Cu2PO4 in I-42m by vdW-DF3-opt2 => V_avg (vs. Li, lower cutoff 1.5 V) 3.42 V, specific capacity Q for Li at potentials ≥ 1.5 V 362 mAh/g, capacity fraction attributable to Cu if fully reduced 100 %
CsBiF6 in R-3 by DFT-r2SCAN => V_avg (vs. Li, lower cutoff 1.5 V) 3.30 V, specific capacity Q for Li at potentials ≥ 1.5 V 353 mAh/g, volume change on Li uptake down to 1.5 V 31 %
CaBiF7 in C2/c by DFT-r2SCAN => V_avg (vs. Li, lower cutoff 1.5 V) 3.91 V, specific capacity Q for Li at potentials ≥ 1.5 V 351 mAh/g, volume change on Li uptake down to 1.5 V 22 %